Calculated properties

At the r²SCAN+U, with HSE06's ε∞ level, Li6Mg3CrGe2O12 (Pm) shows a maximum thickness-extensional electromechanical coupling k_t² of 14.9 %, a largest g33 over all crystal orientations of 173.0 mV m/N, a maximum piezoelectric energy-harvesting FOM (e31,f)²/(ε_0ε_r) of 18.0 GPa and a largest squared coupling factor of the thickness-shear mode of 17.4 %.